[rev-vdW-DF2] Be₃SeS₂ (No. 12): unit cell volume (24 atoms) = 399.2 Å³, volume per atom = 16.63 Å³
[r²SCAN] Mg₂ZrNb₃N₆ (No. 12): unit cell volume = 257.5 Å³, number of formula units Z = 2
[MS2] B1 PbS: unit cell volume (Z = 4) = 209.3 Å³, volume per atom = 26.16 Å³
[r2SCAN+U+rVV10] Cu2CoBr6 (Ibam): unit cell volume (36 atoms) = 976.7 Å³, volume per atom = 27.13 Å³
[GGA-PBE] bcc Sn (Im-3m): unit cell volume (2 atoms) = 55.20 Å³
[HSE] MgGeAs2 (I-42d): unit cell volume (16 atoms) = 395.5 Å³, volume per atom = 24.72 Å³
[DFT-LDA] InAlP2 (P3m1): unit cell volume = 88.87 Å³, number of formula units Z = 1, volume per atom = 22.22 Å³
[MACE-MPA-0+D3(BJ) (machine-learned potential)] K₂LaScTe₄ (No. 12): unit cell volume = 550.9 Å³, number of formula units Z = 2, volume per atom = 34.43 Å³
[r2SCAN+D3(BJ)] AgTeF₆ (No. 225): unit cell volume (Z = 4) = 633.3 Å³, volume per atom = 19.79 Å³
[MS-B86bl] Co₄ZrTaSi₄ (No. 65): unit cell volume = 257.2 Å³, number of atoms in the cell = 20
[GGA-PBE] CdZnO₂ (No. 26): unit cell volume = 115.4 Å³, number of atoms in the cell = 8
[optB86b-vdW] MgZr₂N₃Br (No. 123): unit cell volume = 100.3 Å³, number of atoms in the cell = 7, volume per atom = 14.33 Å³
[r²SCAN] Ga₄BiSb₃ (No. 31): unit cell volume (Z = 2) = 473.3 Å³
[HSE] LiSc(CO3)2 (R-3): unit cell volume (hexagonal axes) = 299.4 Å³, number of formula units Z = 3, volume per atom = 9.980 Å³
[r2SCAN+U] Cr₂O(PO₄) (No. 15): unit cell volume (Z = 4) = 358.1 Å³
[r²SCAN] Re3CN (R3m): unit cell volume (hexagonal axes) = 163.0 Å³, number of formula units Z = 3, volume per atom = 10.87 Å³
[r2SCAN+U] ε-FeO(OH): unit cell volume (8 atoms) = 66.64 Å³
[GGA-PBEsol] CsLi₂Cl₃ (No. 63): unit cell volume (Z = 4) = 622.8 Å³, volume per atom = 25.95 Å³
[r²SCAN] Zn₂P₂S₆ (No. 12): unit cell volume = 416.8 Å³, number of formula units Z = 2
[rVV10] Ge₂SSeTe₂ (No. 156): unit cell volume = 157.8 Å³, number of atoms in the cell = 6, volume per atom = 26.31 Å³
[AM05] W₂AlInO₈ (No. 8): unit cell volume (24 atoms) = 263.2 Å³, volume per atom = 10.97 Å³
[r²SCAN] Zr₃AlC₂ MAX phase: unit cell volume = 192.1 Å³, number of atoms in the cell = 12
[HSE] HfMoWC₂ (No. 160): unit cell volume (hexagonal axes, 15 atoms) = 188.1 Å³, volume per atom = 12.54 Å³
[r2SCAN+U] Mg₃Ni₂Al₂O₈ (No. 12): unit cell volume (30 atoms) = 279.3 Å³, volume per atom = 9.310 Å³